DFT results

| compound | symmetry | functional | colour parameter L* | CIELAB a* | color parameter b* | colour coordinate C* (CIELAB) |
|---|---|---|---|---|---|---|
| monoclinic Y2ZrNbN4 | P2/m | DFT-r2SCAN | 80 | 1 | 43 | 43 |
| orthorhombic Sr3In5 | Cmcm | DFT-r2SCAN | 81 | -4 | -1 | 4 |
| tetragonal Zr8Pd3Cu | P4/mmm | DFT-r2SCAN | 83 | 1 | 2 | 2 |
| tetragonal Y2ScCu2 | P4/mbm | DFT-r2SCAN | 78 | 2 | 23 | 23 |
| Ca2GeSi | P21/m | DFT-r2SCAN | 70 | -5 | -4 | 6 |
| tetragonal TiTaVRh | P4mm | DFT-r2SCAN | 79 | 0.00 | 6 | 6 |
| rhombohedral Sc8C3N | R-3m | DFT-r2SCAN | 63 | 10 | 5 | 11 |
| orthorhombic TaNb2 | Cmmm | DFT-r2SCAN | 75 | 3 | -4 | 5 |